First-principles data

| Compound | Space group | Method | Result |
|---|---|---|---|
| RbKSnCl4 | I4mm | r2SCAN+rVV10 | energy above hull 93 meV/atom; cohesive energy 3.26 eV/atom; density 2.66 g/cm³; formation energy with spin-orbit coupling -1.764 eV/atom |
| C4H4N2 | P2_1/c | r2SCAN+rVV10 | energy above hull 266 meV/atom; cohesive energy 4.91 eV/atom; density 1.40 g/cm³ |